First-principles data

With r²SCAN, we obtain for CuAu-ordered Ga<sub>0.5</sub>Al<sub>0.5</sub>As (P-4m2) a fixed-lattice dE_CBM/dT at room temperature of -0.15 meV/K, a zero-point shift ΔE<sub>CBM</sub> excluding lattice expansion of -22 meV and an electron–phonon renormalisation of the conduction band minimum at room temperature with fixed lattice parameters of -54 meV. With HSE06, we obtain for cubic LiAc<sub>2</sub>FeO<sub>6</sub> (Fm-3m) a maximum absolute site-projected moment within Fe spheres of 2.68 Bohr magnetons. With LDA, we obtain for FeCo2Si (Fm-3m) an atomic volume of 10.3 Å³/atom. Calculations on orthorhombic TiWB<sub>3</sub> (Cmcm) (spin-orbit: if heavy) with the bands' velocities (r2SCAN, with PBEsol's spin-orbit correction) yield a plasma energy ħω_p (r2SCAN) of 4.75 eV. Calculations on orthorhombic Ba<sub>2</sub>BiSb (Amm2) with r2SCAN+rVV10 yield a Re(ε) at 633 nm of 14 and an imaginary part of the dielectric function at 633 nm of 10. With r2SCAN+U, we obtain for Ca5VO6 (C2/m) a maximum phonon frequency of 553 1/cm, a maximum ω<sub>LO</sub>(Γ) of 552 1/cm, an average phonon frequency of 304 1/cm, a Debye temperature Θ<sub>D</sub> based on the mean phonon frequency ⟨ω⟩ of 584 K, a largest phonon band gap of 0 1/cm and a zero-point energy of 56.6 meV/atom. Calculations on Cr<sub>2</sub>GeC MAX phase with AM05 yield an elastic stiffness c33 of 378 GPa, an elastic stiffness c44 of 87.3 GPa and an elastic stiffness c66 of 89.4 GPa. Calculations on orthorhombic Ba<sub>2</sub>FeSbS<sub>5</sub> (Pnma) with r2SCAN+rVV10 yield a size of the spin moment per iron atom with spin-orbit interaction included of 3.46 Bohr magnetons. With r²SCAN, we obtain for the 193Ir Mössbauer effect in cubic NiIr<sub>5</sub>S<sub>8</sub> (F-43m) an average isomer shift relative to Ir metal of -0.46 mm/s. Calculations on the interface of MgSTe (Te content 25%) with Hg<sub>0.3125</sub>Zn<sub>0.6875</sub>S<sub>0.5</sub>Se<sub>0.5</sub>, (001) orientation, at the in-plane lattice constant of MgS<sub>0.75</sub>Te<sub>0.25</sub> with HSE06 + spin-orbit coupling yield a ΔE<sub>c</sub> (Hg<sub>0.3125</sub>Zn<sub>0.6875</sub>S<sub>0.5</sub>Se<sub>0.5</sub> relative to MgS<sub>0.75</sub>Te<sub>0.25</sub>) of -1.34 eV, a ΔE<sub>v</sub> (MgS<sub>0.75</sub>Te<sub>0.25</sub> relative to Hg<sub>0.3125</sub>Zn<sub>0.6875</sub>S<sub>0.5</sub>Se<sub>0.5</sub>) of -0.295 eV, a calculated band gap E<sub>g</sub> of MgS<sub>0.75</sub>Te<sub>0.25</sub> of 3.11 eV and a calculated band gap E<sub>g</sub> of Hg<sub>0.3125</sub>Zn<sub>0.6875</sub>S<sub>0.5</sub>Se<sub>0.5</sub> of 1.47 eV. With r²SCAN, we obtain for orthorhombic Y<sub>4</sub>Ir<sub>13</sub>Si<sub>9</sub> (Pmmn) a compression modulus of 224 GPa. Calculations on monoclinic Ca<sub>2</sub>HgO<sub>2</sub>Cl<sub>2</sub> (C2/m) with r²SCAN yield a lowest zone-center optical phonon frequency (negative if imaginary) of 92.04 1/cm, a mean high-frequency relative permittivity of 3.281 and a static refractive index n(0) averaged over directions of 1.811. With r2SCAN with HSE06 band edges, we obtain for Ru2P on β-Ga2O3(100) (remark: this method failed its lab check) a barrier height Φ<sub>Bn</sub> of 0.75 eV and a barrier height Φ<sub>Bp</sub> of 3.44 eV. With r²SCAN, we obtain for monoclinic Mg<sub>8</sub>Ni<sub>2</sub>In (C2/m) an interband contribution to ε<sub>2</sub> at 3 eV of 7.6 and an interband contribution to ε<sub>2</sub> at 5 eV of 1.9. Calculations on monoclinic Mo<sub>2</sub>Cr<sub>4</sub>Al<sub>3</sub>C<sub>3</sub> (C2/c) with r²SCAN yield a mean Bader charge on molybdenum atoms of 0.46 e, a mean Bader charge on chromium atoms of 0.55 e, a mean Bader charge on aluminum atoms of 0.46 e and a mean Bader charge on carbon atoms of -1.50 e. Calculations on a (11-20) slab of rhombohedral BaAgF<sub>6</sub> (R-3m) (7.5 Å thick) with v2-sregTM yield an average DOS within approximately ±0.2 eV of the Fermi level of 0.293 states/eV per atom. Calculations on Nb<sub>4</sub>O<sub>5</sub>(100) on top of NaCl(110) with r2SCAN+rVV10 yield a minimum interfacial distance of 2.10 Å and an interface dipole potential step ΔV of 1.88 eV. Calculations on monoclinic BaMg<sub>11</sub>Pd (C2/m) with r²SCAN yield a Ba 5p electron count per atom (filled states) of 6.0, a centre of gravity of the occupied Ba 5p states with respect to the Fermi energy of -13.61 eV, a Pd 4d electron count per atom (filled states) of 9.7 and a centre of gravity of the occupied Pd 4d states with respect to the Fermi energy of -2.96 eV. Calculations on Ru_In in O0.5714In0.1429Ga0.1429Zn0.1429 glass with HSE06 (remark: this method missed its lab check; a learned potential made the glass) yield a σ[ε<sub>vert</sub>(+3→+2) − E<sub>VBM</sub>] over sites of 0.48 eV, a σ[ε<sub>vert</sub>(+2→+1) − E<sub>VBM</sub>] over sites of 0.28 eV, a σ[ε<sub>vert</sub>(+1→+2) − E<sub>VBM</sub>] over sites of 0.18 eV, a σ[ε<sub>vert</sub>(0→+1) − E<sub>VBM</sub>] over sites of 0.19 eV and a σ[ε<sub>vert</sub>(-1→0) − E<sub>VBM</sub>] over sites of 0.41 eV. With HSE06, we obtain for Sc2O2S (P63/mmc) a calculated energy band gap of 3.19 eV. With r²SCAN, we obtain for tetragonal CsKMgF<sub>4</sub> (I4mm) an atomic volume of 17.1 Å³/atom. Calculations on the 151Eu Mössbauer spectrum of Fr2EuBr4 (I4/mmm) with r2SCAN+rVV10 yield a Eu isomer shift δ (vs. EuF<sub>3</sub>) of -13.0 mm/s, a signed quadrupole coupling constant (QCC) of Eu of -2.25 mm/s, an electric field gradient V<sub>zz</sub> at Eu of -1.79 ×10²¹ V/m² and an EFG asymmetry (Eu) of 0.00. With r²SCAN, we obtain for hexagonal ordered InGa<sub>0.5</sub>Al<sub>0.5</sub>O<sub>3</sub> (P-6m2) a mass per unit volume of 6.27 g/cc, an energy relative to competing phases of 19 meV/atom and a cohesive energy per atom of 5.08 eV/atom. With r2SCAN+rVV10, we obtain for 1T-VSe<sub>2</sub> a calculated energy band gap of 0.00 eV.